Computed values

Q: What does derived from the RPA on formation and cohesion (on PBEsol's orbitals) give for NaSnN [P63mc]?
A: The formation energy per N atom by the RPA is -0.53 eV.